Computed values

| Compound | Space group | System | Theory | Remark | Result |
|---|---|---|---|---|---|
| C5FeO5 | C2/c, No. 15 | under 8 GPa | rVV10 | doubtful | hole conductivity effective mass (directional harmonic mean) 2.805 m0 |
| Ba4O3F2 | C2/m, No. 12 | - | r2SCAN+D4 | doubtful | hole conductivity effective mass (directional harmonic mean) 3.436 m0 |
| RbLi2InBr6 | R-3 | - | GGA-PBEsol | - | hole conductivity effective mass (directional harmonic mean) 1.202 m0; Hill shear modulus 7.00 GPa; polycrystalline Young's modulus (Hill) 17.86 GPa; C11 30.59 GPa; C12 9.86 GPa; C13 5.77 GPa |
| hexagonal La2O3 | P-3m1 | - | r2SCAN+SOC | doubtful | hole conductivity effective mass (directional harmonic mean) 1.956 m0 |
| ordered BiOCl0.5I0.5 | P4mm, No. 99 | - | mBEEF | - | hole conductivity effective mass (directional harmonic mean) 0.706 m0 |
| KRb3BeP2 (potassium rubidium beryllium phosphide) | R3m, No. 160 | - | r2SCAN+D3(BJ)-ATM | doubtful | hole conductivity effective mass (directional harmonic mean) 2.261 m0 |
| Cd5MgS4Te2 | Pmm2, No. 25 | - | TASK | - | hole conductivity effective mass (directional harmonic mean) 0.554 m0 |
| strontium titanium trioxide | I4/m, No. 87 | - | GGA-PBEsol | - | hole conductivity effective mass (directional harmonic mean) 2.224 m0 |
| C4H16Cl6N2Pt | Immm, No. 71 | - | rVV10 | doubtful | hole conductivity effective mass (directional harmonic mean) 4.741 m0 |
| niobium(V) fluoride | P4/n, No. 85 | under 4.5 GPa | rev-vdW-DF2 | doubtful | hole conductivity effective mass (directional harmonic mean) 5.325 m0 |
| Cd2Zn2Hg2S3Se3 | Cm | - | LDA | doubtful: the gap is so narrow that the bands may be inverted | hole conductivity effective mass (directional harmonic mean) 0.079 m0 |
| LuOH | R-3m, No. 166 | - | AM05 | - | hole conductivity effective mass (directional harmonic mean) 0.751 m0; Hill shear modulus 62.18 GPa; polycrystalline Young's modulus (Hill) 159.6 GPa; C11 223.5 GPa; C12 100.8 GPa |
| YAuSnS3 (yttrium gold tin sulfide) | Cmcm, No. 63 | biaxial ε∥ = +0.75%, (001) plane | r²SCAN | - | hole conductivity effective mass (directional harmonic mean) 0.368 m0; elastic strain energy 0.653 meV per atom; average in-plane stress (σxx + σyy)/2 (tensile > 0) 0.627 GPa |
| K2SCl6 | Fm-3m, No. 225 | - | TPSS | - | hole conductivity effective mass (directional harmonic mean) 2.268 m0 |
| lutetium sesquisulfide | R-3m, No. 166 | - | r2SCAN+D3(BJ) | - | hole conductivity effective mass (directional harmonic mean) 0.781 m0 |
| K2AlInSb2 | P21/m | 4 + 4 superlattice | HSE | - | hole conductivity effective mass (directional harmonic mean) 0.467 m0 |